DFT results

[r2SCAN] BiY3Te2 (space group C2/m): crystallographic density Dx = 6.73 g/cm^3, formation energy ΔEcp relative to the most competing phases = 14 meV per atom, cohesive energy of the solid = 4.60 eV/atom, density of states at the Fermi level = 0.51 per eV per atom
[r2SCAN] CdCu2SiSe2S2 (space group Fmm2), evaluated at temperature T = 300 K: phonon thermal conductivity in the a direction inside one 100 nm grain = 1.8 W/(m·K), lattice thermal conductivity κL of an individual 100 nm crystallite along the b axis = 1.8 W/(m·K), κL along c in a single 100 nm grain = 1.3 W/(m·K)
[SevenNet-l3i5 (machine-learned potential)] YBO2Se (space group Cmc21): ΔEf = -2.49 eV/atom
[r2SCAN+rVV10] NaBiMgSe3 (space group P21/m): principal EFG component Vzz at the Na site = -0.169 ×10²¹ V/m², Na quadrupolar asymmetry parameter ηQ = 0.58, magnitude of CQ(Na) = 0.426 MHz, Na NQR frequency ν_NQR (highest line) = 0.225 MHz, principal EFG component Vzz at the Bi site = 2.53 ×10²¹ V/m², Bi quadrupolar asymmetry parameter ηQ = 0.57
[HSE06] OsLiRbCl6 (space group P312): calculated E_gap = 1.52 eV
[r2SCAN] In5Se (space group P4/mmm): shear modulus G = 10.0 GPa, modulus of elasticity in tension = 27.3 GPa, Poisson ratio = 0.36, crystallographic density Dx = 6.89 g/cm^3, B = 33.3 GPa, universal elastic anisotropy index = 1.9
[HSE06] a-HfO2, Ag_i center (remark: this method missed its lab check; a learned potential made the glass): 1σ site-to-site variation in the vertical trap level above EV, charge state change +2 to +1 = 0.19 eV, 1σ site-to-site variation in the vertical trap level above EV, charge state change 0 to +1 = 0.30 eV, 1σ site-to-site variation in the vertical trap level above EV, charge state change 0 to -1 = 0.36 eV, 1σ site-to-site variation in the vertical trap level above EV, charge state change -1 to 0 = 0.26 eV
[r2SCAN] Au4RhMg2 (space group I4/mmm): avg. Bader charge (Mg) = 1.62 e, avg. Bader charge (Rh) = -0.59 e, avg. Bader charge (Au) = -0.66 e
[r2SCAN] Zn3Pd4Y2 (space group Cmce): plasma frequency = 2.65 eV, vF,rms = 3.55 ×10⁵ m/s, bulk resistivity × electron mean free path = 26.8 ×10⁻¹⁶ Ω m², smallest principal plasma frequency = 2.14 eV, maximum plasma frequency = 3.04 eV, figure of merit ρλ along the optimal transport axis = 22.1 ×10⁻¹⁶ Ω m²
[rev-vdW-DF2] BiSbCl8 (space group P2): crystallographic density Dx = 3.44 g/cm^3, formation energy ΔEcp relative to the most competing phases = 31 meV per atom
[r2SCAN] Mg10Si3O14F4 (space group Pnnm): B/G = 1.54, longitudinal sound velocity = 9.10 km s⁻¹, S-wave velocity VS = 5.37 km s⁻¹, average sound velocity = 5.95 km s⁻¹, Debye temperature = 829 K, minimum lattice contribution to the thermal conductivity = 2.4 W/(m·K)
[r2SCAN] Ag3Sc5 (space group P4/mmm): 11 component of the elastic stiffness tensor in Voigt notation = 114 GPa, 12 component of the elastic stiffness tensor in Voigt notation = 53.1 GPa, 13 component of the elastic stiffness tensor in Voigt notation = 61.3 GPa, 33 component of the elastic stiffness tensor in Voigt notation = 102 GPa, 44 component of the elastic stiffness tensor in Voigt notation = 47.4 GPa, 66 component of the elastic stiffness tensor in Voigt notation = 37.2 GPa
[r2SCAN+rVV10 with HSE06 band edges] Rb2HgO2(001) with a tetragonal ZrO2(001) overlayer: VBO (ZrO2 − Rb2HgO2) = -4.53 eV, CBO (ZrO2 − Rb2HgO2) = -2.24 eV
[r2SCAN+rVV10] CuLaBaSe3 (space group Pnma): shortest Cu–Se distance = 2.45 Å, shortest La–Se distance = 2.96 Å, shortest Ba–Se distance = 3.27 Å
[r2SCAN] Co2La (space group R3m): shortest Co–Co distance = 2.47 Å, shortest La–Co distance = 2.93 Å
[AM05] Ta2GaGe (space group R3m): density of states within about 0.2 eV of the Fermi energy = 0.598 states/eV per atom, average vF = 5.088 10⁵ m/s